First-principles data

r²SCAN gives ScZr2 (space group #15) an average volume per atom of 23.7 Å^3/atom.
the study of doping limits (r2SCAN, against HSE06's band edges) gives DyTiO3Cl (space group C2/m) an n-type doping limit (E_CBM − E_F) of -0.27 eV, a VBM-referenced Fermi energy at the hole-doping limit of 1.69 eV and a lower of the n-type and p-type doping limits of -0.27 eV.
r²SCAN gives cupromolybdite (Cu3Mo2O9) a shear elastic modulus of 29.7 GPa, a Young's modulus of 75.9 GPa, a Poisson's coefficient ν of 0.28, a crystal density of 4.51 g/cc, a modulus of hydrostatic compression of 47.6 GPa and an A^U of 1.3.
r2SCAN+rVV10 predicts that CuMnTe4 (space group #10) has an absolute value of the nuclear quadrupole coupling constant of manganese of 6.18 MHz and a highest ν_NQR(Mn) of 1.64 MHz.
PET-OMat-S (machine-learned potential) gives WPtNi6 (space group #123) an E_f of -0.08 eV atom⁻¹.
r²SCAN predicts that Ca3Mg2In4 (space group #12) has a position of the reflectivity dip of 400 nm and a R at the reflectance dip of 57 %.
r²SCAN gives Mg2SiSe4 (space group Pnma) an isotropic average of the static dielectric tensor of 10.1, a mean polar optical phonon energy of 37 meV and a mean phonon energy of 24 meV.
r2SCAN+rVV10 predicts that BiIn2S4 (space group #126) (for T = 300 K) has a median free path of the heat carriers of 24 nm, a median speed of heat-carrying phonons of 1.6 km/s and a median relaxation time τ of the heat carriers of 16 ps.